Simulation summary

At the DFT-r2SCAN level, Cr3PtN (space group P-1) shows a volume of the unit cell (Z = 6) of 363.3 Å³.